Simulation summary

Task: estimate the DFT-r2SCAN result for Ti4V2Al3N3 (No. 15).
Answer: net moment per formula unit 0.00 μB

Task: estimate the DFT-r2SCAN result for Co3Ni (I4/mmm).
Answer: net magnetic moment per formula unit 6.23 μB

Q: What does DFT-r2SCAN give for TiRh (No. 63)?
A: The net magnetic moment per formula unit is 0.00 μB.

Task: estimate the DFT-r2SCAN result for HfV26N27 (P-6m2).
Answer: magnetic moment 0.00 μB per formula unit

Task: estimate the r2SCAN+rVV10 result for SrPaCl6 (No. 12).
Answer: net moment 1.00 μB/formula unit

Q: What does DFT-r2SCAN give for Zr2ReTc3 (R-3m)?
A: The total magnetic moment is 0.00 μB per formula unit.

Q: What does r2SCAN+D4 give for PBr4Cl5 (No. 1)?
A: The total spin moment per formula unit is 0.00 μB.

Q: What does DFT-r2SCAN give for beta-NaFeO2-type lithium thioindate?
A: The total magnetic moment is 0.00 μB per formula unit.

Task: estimate the DFT-r2SCAN result for CaPdBi2 (No. 129).
Answer: net magnetic moment per formula unit 0.00 μB

Q: What does r2SCAN+rVV10 give for sodium aluminum fluoride (Na3AlF6) (No. 146)?
A: The net moment is 0.00 μB per formula unit.

Task: estimate the DFT-r2SCAN result for MgRhSn4 (No. 140).
Answer: total magnetic moment 0.00 μB per formula unit

Q: What does r2SCAN+D4 give for ZrGe16Si15S48 (No. 1)?
A: The total spin moment per formula unit is 0.00 μB.